Calculations on Rb6NpO6 [R-3, #148] with r²SCAN+U yield an EFG tensor eigenvalue V_zz for Rb of -11.2 ×10²¹ V/m², a rubidium electric field gradient (EFG) asymmetry parameter of 0.75, a magnitude of e²qQ/h at the Rb site of 36.3 MHz, a Rb NQR frequency ν_NQR (highest line) of 19.7 MHz, an EFG tensor eigenvalue V_zz for O of 3.18 ×10²¹ V/m² and an oxygen electric field gradient (EFG) asymmetry parameter of 0.16.
Calculations on Sr2MnO3 [Immm, #71] (+1% uniaxial strain along [010], other dimensions held) with MS1 yield a calculated band gap E_g of 0.00 eV.
Calculations on Co8Fe5RuNi2 [Fmm2, #42] with PBEsol (remark: doubtful) yield an enthalpy of mixing ΔH_mix from the P-4m2 end members Co4Fe3Ni and Co4Ru3Ni of 18.68 meV/atom.
With r2SCAN, we obtain for Hf2W2C3 [C2/m, #12] a CIELAB lightness L* of 74, a CIELAB red-green coordinate a* of 0.00, a color parameter b* of -1 and a C*_ab of 1.
Calculations on In2ZrSe3 [P21/m, #11] with r²SCAN+rVV10 yield a relaxation strain of the exfoliated layer of 0.0 %, an interlayer spacing in the crystal of 9.03 Å and a shortest interlayer contact of 3.60 Å.
With r²SCAN+rVV10, we obtain for InSnI3 [Pnma, #62] a ΔE_f of -0.50 eV atom⁻¹.
With r²SCAN+rVV10, we obtain for KLaSiS4 [P21/m, #11] a second-order elastic constant C11 of 61.0 GPa, a second-order elastic constant C12 of 17.9 GPa, a second-order elastic constant C13 of 16.8 GPa, a second-order elastic constant C22 of 69.3 GPa, a second-order elastic constant C23 of 10.6 GPa and a second-order elastic constant C33 of 41.7 GPa.
With PET-OMat-S (machine-learned potential), we obtain for ZrTi2Si2 [P4/mbm, #127] (-1% uniaxial strain along [001]) a total energy per atom referenced to zero strain of 0.641 meV/atom and a σ_uniaxial (tensile > 0) of -1.259 GPa.
Calculations on a (110)-oriented olivine-type MgAl2S4 surface (outermost layer AlS4, subsurface Mg, from the bulk band edges) with HSE06 yield a valence band maximum below the vacuum level of 7.88 eV.
Calculations on AgRuTaO6 [P312, #149] with r2SCAN yield a ΔE_f of -1.58 eV atom⁻¹.
With r²SCAN+rVV10, we obtain for a (1-10)-oriented C7H5LaO7S surface [P-1, #2] (outermost layer 2 H (out of 3 H), subsurface H (out of 3 H) and CHO2) a calculated surface gap of 3.12 eV.
Calculations on the 197Au nuclear gamma resonance (NGR) spectrum of PtCu2Au [Fm-3m, #225] with r2SCAN yield a Mössbauer quadrupole splitting of gold of 0.00 mm/s.